compound, space group, functional, unscreened intraband plasma energy [eV], smallest eigenvalue of the unscreened plasma frequency tensor [eV], −ε′/ε″ (633 nm), solar absorptance α_s (opaque) [%], VLT (10 nm film) [%], spectral width of the hyperbolic regime [eV]
Pt4Cu5Ag, Pmmm, r2SCAN meta-GGA, 5.99, 5.22, 0.42, 32, 25, 0.00